Task: estimate the r²SCAN result for monoclinic La2N2Se in C2/c, monoclinic.
Answer: band-gap shift per unit pressure -2.6 meV/GPa, calculated bandgap volume deformation potential αV 0.22 eV, calculated V(∂Eg^dir/∂V) -0.19 eV and bulk modulus of elasticity 83.2 GPa

Task: estimate the MACE-MPA-0 (machine-learned potential) result for hexagonal Al6Ti2Y in P6/mmm, hexagonal.
Answer: VRH shear modulus G 60.49 GPa, Young's modulus (Voigt–Reuss–Hill average) 146.9 GPa, single-crystal elastic constant C11 162.4 GPa, single-crystal elastic constant C12 39.83 GPa, single-crystal elastic constant C13 56.97 GPa and single-crystal elastic constant C33 137.9 GPa

Q: What does r2SCAN+rVV10 give for Fm-3m Au(111) on Pm-3m CsBr(110)?
A: The d_min (film–substrate) is 3.15 Å and the interface dipole Δ is 1.39 eV.

Task: estimate the r2SCAN+rVV10 result for CaCdSbI in R-3m.
Answer: energy above the convex hull 9 meV atom⁻¹, atomisation energy per atom 2.99 eV per atom, mass density 5.01 g cm⁻³ and formation energy with SOC -1.038 eV per atom

Task: estimate the PBEsol+D3+SOC result for tetragonal Cu2GeP2 in I-42d, tetragonal (keeping the Cu2SiP2 lattice).
Answer: calculated band gap Eg 0.00 eV

Q: What does SCAN give for orthorhombic AlIn3As3Sb in Pmm2, orthorhombic (remark: doubtful: the gap is so narrow that the bands may be inverted)?
A: The directional harmonic mean hole mass ⟨1/mh*⟩⁻¹ is 0.053 m_0.

Task: estimate the r2SCAN+rVV10 result for rhombohedral Ba4N2IBr in R-3m, rhombohedral.
Answer: energy separation ΔE to the next valence band 0.01 eV

Q: What does HSE06 give for orthorhombic AlB2N2Sb in Imm2, orthorhombic (keeping the AlB2N2As lattice)?
A: The calculated band gap Eg is 0.00 eV.

Q: What does HSE06 give for Ga on Si's site next to Hf on Si's site in α-quartz SiO2 in P3221 (remark: Ga_Si–Hf_Si(+1) has rearranged away from the named sites; Ga_Si–Hf_Si(0) has rearranged away from the named sites; the host may rearrange around Ga_Si–Hf_Si(+1))?
A: The (1+/0) charge transition level above the VBM is 0.19 eV and the (1+/0) charge transition level below the CBM is 7.59 eV.

Task: estimate the r²SCAN result for orthorhombic CuCNH2S2 in P212121, orthorhombic.
Answer: main Raman peak position 1397 cm^-1, area fraction of the most intense Raman line in per cent 16, scattering efficiency of the strongest Raman line 950 ×10⁻⁹ per cm per sr, Raman scattering efficiency integrated over the whole spectrum 5800 ×10⁻⁹ per cm per sr and average electronic dielectric constant 5.32

Q: What does r2SCAN+rVV10 give for cubic ScPt(110) on a monoclinic Ta2O5(110) substrate?
A: The d_min (film–substrate) is 2.09 Å and the interface dipole Δ is 0.22 eV.

Task: estimate the r²SCAN result for tetragonal RhFeO4 in I41md, tetragonal (remark: doubtful).
Answer: E_form -1.15 eV per atom

Q: What does HSE06+SOC give for electrons in the conduction band of titanium dioxide(B) in C2/m, monoclinic?
A: The S at carrier concentration 1e+18 cm⁻³ and T = 900 K is -776 μV/K, the S at carrier concentration 1e+19 cm⁻³ and T = 900 K is -578 μV/K, the S at carrier concentration 1e+20 cm⁻³ and T = 900 K is -380 μV/K and the S at carrier concentration 1e+21 cm⁻³ and T = 900 K is -190 μV/K.

Task: estimate the PBEsol+DMFT result for orthorhombic Bi3Zr4Ti4Sb in Amm2, orthorhombic.
Answer: maximum PM-phase persistent d-shell moment 0.503 Bohr magnetons, maximum short-time (τ = 0) d-shell moment 1.762 Bohr magnetons and QP mass enhancement 1.282

Q: What does r2SCAN+rVV10 with HSE06 band edges give for fluorine on the selenium site in 3R-tungsten diselenide in R3m, rhombohedral (Wyck. 3a, frac. coords. 0 0 0.25, most defect-favoring growth limit)?
A: The formation energy for EF in the middle of the band gap is 1.92 eV.

Q: What does r2SCAN with hybrid band edges give for amorphous Tb2O3/4H-SiC (remark: a learned potential made the glass; this method failed a lab check: barrier for electrons; 4f levels left out)?
A: The conduction band lineup (insulator measured from the semiconductor) is -0.404 eV.

Q: What does SCAN give for rhombohedral Ni3Al2As in R-3m, rhombohedral (keeping the Mg2Ni3As lattice) (remark: doubtful: the average over energy may be far from the value at the Fermi level itself, and can even change the other way)?
A: The DOS near EF (about ±0.2 eV) is 0.519 states/eV per atom.

Q: What does r2SCAN+rVV10 give for a-In32.2Sn4.4Zn3.2O60.2 (remark: a learned potential made the glass; this method failed its lab check; its conductivities tend to be low)?
A: The thermal conductivity (Allen-Feldman, 600 K) is 0.885 W/m·K.

Q: What does r2SCAN+SOC give for tetragonal Pt2PdMn in P4/mmm, tetragonal?
A: The spin part of the magnetisation is 0.93 T.

Task: estimate the HSE06 result for monoclinic NiYSrTe3 in C2/m, monoclinic.
Answer: largest absolute integrated magnetization in any Ni atomic sphere 0.94 Bohr magnetons

Q: What does OFR2 give for neutral antisite zinc on the silicon sublattice (site 3 of 3) in tetragonal ZnPt3Ca2Si4 in P-4m2, tetragonal (40 atoms per supercell)?
A: The DOS near EF (about ±0.4 eV) is 0.383 states/eV per atom.

Q: What does r2SCAN+rVV10 give for tetragonal Bi5ZnBa2 in I4mm, tetragonal?
A: The intraband plasma frequency is 4.50 eV, the root-mean-square Fermi velocity is 7.80 ×10⁵ m/s, the ρλ is 20.5 ×10⁻¹⁶ Ω m², the minimum plasma frequency is 3.46 eV, the max. plasma freq. is 4.93 eV and the electrical resistivity times electron mean free path (ρ·λ) for transport along the best axis is 17.7 ×10⁻¹⁶ Ω m².

Task: estimate the r²SCAN result for orthorhombic Rh2Y7S2 in Imm2, orthorhombic.
Answer: Re εr at 633 nm wavelength -0.58 and ε2 at 633 nm 12

Task: estimate the HSE06 result for tetragonal RhCaO3 in I4/m, tetragonal (remark: the magnetic order is undecided).
Answer: magnetic moment per atom 0.20 μB/atom

Q: What does r²SCAN give for Sc5ZnAl4 in P4/mmm?
A: The shear modulus is 48.6 GPa, the E is 122 GPa, the lateral contraction ratio ν is 0.25, the mass density is 3.47 g cm⁻³, the bulk modulus of elasticity is 82.3 GPa and the universal elastic anisotropy (AU) is 4.7.

Q: What does GW (G0W0 from r2SCAN) give for monoclinic Zn3Cd3Se2Te4 in Cm, monoclinic (keeping the Cd3Zn3S2Te4 lattice)?
A: The calculated min. direct gap is 1.496 eV.

Task: estimate the r²SCAN result for orthorhombic Al2MgSr in Cmcm, orthorhombic.
Answer: atomic volume 25.0 Å3/atom

Task: estimate the r²SCAN result for Zn17CrW18N36 in C2/m (remark: the magnetic order is undecided).
Answer: magnetic moment per atom 0.06 μB/atom

Q: What does PET-OMat-S (machine-learned potential) give for trigonal Ag3Co4Ir in P3m1, trigonal?
A: The atomic volume is 14.0 Å3/atom.

Task: estimate the r2SCAN+U result for the (11-3) surface of monoclinic Rh2MnO4 in P2/m, monoclinic.
Answer: specific surface energy 1.16 J m-2

Task: estimate the r²SCAN result for monoclinic MnLaSrN4 in P21/m, monoclinic.
Answer: elastic constant C11 129 GPa, elastic constant C12 46.3 GPa, elastic constant C13 66.8 GPa, elastic constant C22 129 GPa, elastic constant C23 49.1 GPa and elastic constant C33 105 GPa

Task: estimate the r²SCAN result for tetragonal AlAu2Mg in P4/mmm, tetragonal.
Answer: PDOS(EF) of gold 5d orbitals per eV per atom of Au 0.056 and PDOS(EF) of aluminum 3p orbitals per eV per atom of Al 0.24